Rb2BaBi2O7 (I4/mmm) / DFT-r2SCAN / CIE L* 44 / a* 4 / b* (CIELAB color) -2 / CIE 1976 a,b chroma 4
WPd9Cu2 (P4/mmm) / DFT-r2SCAN / CIE L* 84 / a* 2 / b* (CIELAB color) 3 / CIE 1976 a,b chroma 3
tetragonal Ga$_{4}$InCu$_{3}$Ca$_{2}$ (P$\bar{4}$m2, tetragonal) / DFT-r2SCAN / CIE L* 84 / a* -2 / b* (CIELAB color) 15 / CIE 1976 a,b chroma 15
orthorhombic Bi$_{3}$AuBa (Pmn2$_{1}$, orthorhombic) / r2SCAN+rVV10 / CIE L* 79 / a* 0.00 / b* (CIELAB color) 4 / CIE 1976 a,b chroma 4
rhombohedral GaAg$_{6}$MgBa$_{2}$ (R$\bar{3}$m, rhombohedral) / DFT-r2SCAN / CIE L* 85 / a* 0.00 / b* (CIELAB color) 13 / CIE 1976 a,b chroma 13
HfZrFeRh (F-43m) / DFT-r2SCAN / CIE L* 77 / a* -3 / b* (CIELAB color) 2 / CIE 1976 a,b chroma 4
monoclinic PtPd$_{4}$Y (C2/m, monoclinic) / DFT-r2SCAN / CIE L* 81 / a* -2 / b* (CIELAB color) 5 / CIE 1976 a,b chroma 5
monoclinic Al$_{8}$Rh$_{2}$Si (C2/m, monoclinic) / DFT-r2SCAN / CIE L* 81 / a* 1 / b* (CIELAB color) -3 / CIE 1976 a,b chroma 3
monoclinic Bi$_{2}$Pt$_{2}$Ba (P2$_{1}$/m, monoclinic) / r2SCAN+rVV10 / CIE L* 72 / a* 4 / b* (CIELAB color) 4 / CIE 1976 a,b chroma 6
tetragonal Cu$_{4}$Mg$_{2}$Ca (I4/mmm, tetragonal) / DFT-r2SCAN / CIE L* 90 / a* 0.00 / b* (CIELAB color) 11 / CIE 1976 a,b chroma 11
orthorhombic BiIn$_{5}$Ca$_{6}$ (Cmmm, orthorhombic) / DFT-r2SCAN / CIE L* 81 / a* 5 / b* (CIELAB color) 4 / CIE 1976 a,b chroma 6
hexagonal Ir$_{3}$TaCa$_{2}$ (P6$_{3}$/mmc, hexagonal) / DFT-r2SCAN / CIE L* 79 / a* 0.00 / b* (CIELAB color) 8 / CIE 1976 a,b chroma 8
V7Au (I4/mmm) / DFT-r2SCAN / CIE L* 80 / a* 5 / b* (CIELAB color) 2 / CIE 1976 a,b chroma 6
tetragonal In$_{3}$Co (P4$_{2}$/mnm, tetragonal) / DFT-r2SCAN / CIE L* 78 / a* 1 / b* (CIELAB color) -7 / CIE 1976 a,b chroma 7
monoclinic Pt$_{3}$NiSi$_{4}$ (P2$_{1}$/m, monoclinic) / DFT-r2SCAN / CIE L* 72 / a* -1 / b* (CIELAB color) -2 / CIE 1976 a,b chroma 2
Ti5FeZn4 (P4/mmm) / DFT-r2SCAN / CIE L* 78 / a* 0.00 / b* (CIELAB color) 4 / CIE 1976 a,b chroma 4